Formula, Symmetry, Method, Result
Cr₂Pt₃, "I4/mmm, #139", PET-OMat-S (machine-learned potential), unit cell volume 139.5 Å³; number of atoms in the cell 10
NiPd₂, "C2/m, #12", GGA-PBEsol, unit cell volume 160.2 Å³; number of atoms in the cell 12; volume per atom 13.35 Å³